formula	symmetry	method	unit cell volume (Z = 4) [Å³]
CrSi	P213	PBE+D3	93.68